Computed values

Formula; Space group; Functional; Remark; Magnetic moment [μB per formula unit]
hexagonal Mg4MnO5; P-6m2; r²SCAN+U; -; 0.00
filled skutterudite LaOs4Sb12; -; r2SCAN; -; 0.00
cubic Ni3B2; Fm-3m; r2SCAN; -; 0.00
CoCu; P63/mmc; PBEsol; another spin order may be lower; 1.58
cubic CrAl; Fd-3m; WC; -; 0.00
cubic actinium nitride; Fm-3m; r2SCAN; -; 0.00
tetragonal MgHf3N4; I4/mmm; r²SCAN+rVV10; -; 0.00
monoclinic Ca2AgI5; C2/m; r2SCAN; -; 0.00
orthorhombic lanthanum indate; -; r²SCANh; -; 0.00
AsS3; R-3c; r²SCAN+rVV10; -; 0.00
trigonal Zn7Mn2O9; P31m; r²SCAN+U; -; 0.00
monoclinic MgTi5O10; P21/m; r²SCAN+U; -; 0.00
rhombohedral NiAg; R-3m; WC; "doubtful; another spin order may be lower"; 0.53
tetragonal Ba3Fe2O6; I4/mmm; r2SCAN; -; 0.00
hexagonal CaCo2MnO6; P63/m; r2SCAN; -; 3.0
tetragonal lithium hexafluorostannate; P42/mnm; HSE06; -; 0.00